1. Sc4SbTe3 in P63/mmc: r2SCAN bulk modulus B 68 GPa
2. Nd4HgS2 in Cmcm: r2SCAN bulk modulus B 70 GPa
3. Ti4AuAsN2 in P-6m2: MACE-MPA-0 (machine-learned potential) bulk modulus B 168 GPa
4. KTbS₂ in #166: r2SCAN bulk modulus B 47 GPa